Calculated properties

| formula | symmetry | theory | magnetic moment [μB per atom] |
|---|---|---|---|
| Ti4Fe3Zn5 | P-6m2 | DFT-PBEsol | 0.2 |
| monoclinic CdSn₂O₂(PO₄)₂ | P2₁/c | r2SCAN+rVV10 | 0.0 |
| cubic ScNiPtAl | F4̄3m | DFT (r2SCAN) | 0.0 |
| trigonal TiRu₂OsAl₂ | P3̄m1 | DFT (r2SCAN) | 0.0 |
| orthorhombic CrAsSiO | Pmma | hybrid DFT (HSE06) | 0.8 |
| monoclinic Ca₅Zn₂ | C2/c | DFT (r2SCAN) | 0.0 |
| orthorhombic YGa₄N₅ | Cmc2₁ | DFT (r2SCAN) | 0.0 |
| Cd2ZnTe2Se | Cmc21 | HSE06+D3 | 0.0 |
| monoclinic Li₂Yb₅O₄(BO₃)₃ | P2₁/m | DFT (r2SCAN) | 0.1 |
| trigonal BaFeTeO₆ | P312 | WC | 0.2 |
| monoclinic PuS₃ | P2₁/m | r2SCAN+rVV10 | 1.0 |
| monoclinic MnPdO₄ | P2/c | r2SCAN+U | 0.0 |